Formula  Symmetry  Case  Theory  Peak relaxation-time-normalized power factor at 300 K [×10¹⁰ W/(m K² s)]  Peak relaxation-time-normalized power factor at 600 K [×10¹⁰ W/(m K² s)]  Peak relaxation-time-normalized power factor at 900 K [×10¹⁰ W/(m K² s)]
LaCuOS  P4/nmm  electrons  r2SCAN+SOC  5.4  12  20